Formula, Symmetry, System, Theory, Remark, Result, lab value
amorphous Ta16.3Al8.3Ge7.4O68, -, -, r2SCAN, a learned potential made the glass, low-frequency dielectric constant 11.919, -
AuLaMg2Pt, I4mm, -, r2SCAN, -, width of the energy range where the principal components of Re ε differ in sign 0.00 eV; mean interband ε″ (800–2500 nm) 39, -
Ruddlesden-Popper Ba2SnO4, I4/mmm, -, r2SCAN, -, "minimum optical phonon frequency ω_min at the Γ point (imaginary modes negative) 90.73 cm^-1; lattice thermal conductivity at 300 K, averaged over x, y and z 6.207 W/m-K; κL,c(300 K) 4.939 W/m-K; isotopically pure lattice thermal conductivity κ_pure at 300 K, averaged over x, y and z 6.239 W/m-K", -
La2O6W, Pmn21, "C_O center, 4b lattice site, (x, y, z) = (0.24, 0.8, 0.23), growth limit where this defect forms most easily", r2SCAN with HSE06 band edges, -, formation energy at the VBM for charge state +4 -7.24 eV; formation energy at the VBM for charge state +3 -4.38 eV; formation energy at the VBM for charge state +1 1.13 eV; formation energy at the VBM for charge state 0 4.10 eV; formation energy at the VBM for charge state -1 7.43 eV; formation energy at the VBM for charge state -2 10.22 eV, -
NaORb, P4/nmm, -, rev-vdW-DF2, -, "theoretical smallest direct band-gap energy Eg,dir 2.29 eV", -
Nb3O24P6Ta, R3, -, r2SCAN shifted to the HSE06 gap, -, refractive index for 589 nm light polarised normal to the c axis 1.65; refractive index nc at 589 nm 1.19, -
Au3Cu12Ga, P4/mmm, -, r2SCAN, -, imaginary dielectric function ε2 (interband only) at 3 eV 7.5; imaginary dielectric function ε2 (interband only) at 5 eV 5.5, -
La2Mo2N5, P4/mmm, -, r2SCAN, -, mean interband ε″ (800–2500 nm) 14, -
ZnCr2GeO6, R3, -, r2SCAN + spin-orbit coupling, -, spin magnetisation 0.71 T, -
Ba2BiTeO6, Fm-3m, -, r2SCAN, -, E_form -1.99 eV per atom, -
AlAs2Ga2P, I-4m2, -, r2SCAN+D4, doubtful, electron effective mass 0.33 m_0, -
RuScY, I4mm, recoil-free γ-ray resonance absorption by ruthenium-99, r2SCAN, -, Ru Mössbauer shift δ (w.r.t. Ru metal) 0.01 mm/s; quadrupolar coupling constant at the Ru nucleus 0.50 mm/s; Vzz at the Ru nucleus 6.44 ×10²¹ V/m²; Ru-site field-gradient asymmetry parameter 0.00, -
w-aluminium nitride, -, Mg_Al–Zr_Al, r2SCAN, at or just beyond a band edge in HSE06, (-/2-) double acceptor level above the valence band 5.28 eV, -
neodymium aluminum oxide perovskite, R-3c, -, r2SCAN+rVV10, -, E_form -3.66 eV per atom, "formation enthalpy -1794.1 kJ/mol (perovskite, 298 K)"
Ag2Hg2S3Se2Si, C2, -, r2SCAN, -, shear modulus G 13 GPa; E 35 GPa, -
Ca4Rh2Zn3, C2/m, -, r2SCAN, -, 4d orbital population per Rh atom (occupied states) 9.0; occupied Rh 4d band center relative to the Fermi level -2.07 eV; 3d orbital population per Zn atom (occupied states) 10; occupied Zn 3d band center relative to the Fermi level -7.17 eV, -
Ca3Ge4Zn4, Immm, -, r2SCAN, -, density of states at the Fermi energy 0.23 per eV per atom, -
BaFe2O12Se4, P2/c, -, HSE06, -, "theoretical smallest direct band-gap energy Eg,dir 3.53 eV", -
S2SnSr, Cm, -, r2SCAN + spin-orbit coupling, "The undoped crystal's own electrons and holes change the coefficient by 10 μV/K or more up to 10¹⁸ per cm³ at 900 K, and the second set's often at heavier doping and lower temperature too. Those values hang on the gap, and on giving electrons and holes the same relaxation time. r2SCAN usually makes a gap too narrow. HSE06 gives these bands a gap of 0.82 eV", undoped σ/τ along the least conducting axis at 300 K 3.7e-06 ×10¹⁸ per Ω m s; undoped σ/τ along the least conducting axis at 600 K 0.0046 ×10¹⁸ per Ω m s; undoped σ/τ along the least conducting axis at 900 K 0.062 ×10¹⁸ per Ω m s, -
Au2InMgSr, I-4m2, -, r2SCAN, -, shear modulus G 18.4 GPa; E 50.5 GPa; Poisson's ratio ν 0.37; density 8.54 g/cm^3; bulk modulus B 62.5 GPa; universal anisotropic index 0.73, -
CNTi2, P4/mmm, dilute O_N center, r2SCAN, with a chemical potential of -2.87 eV for the replaced atom, dissolution energy from the elemental solute -4.78 eV, -
Y4Co3Ga16, P4/mmm, "(203) surface, no spin", r2SCAN, -, surface energy γ 1.37 J/m², -
Pt2YZn3, Immm, -, r2SCAN, -, E_form -0.70 eV per atom, -
Ca4AlGa3O10, Fmm2, -, HSE06, -, theoretical electronic band gap 4.41 eV, -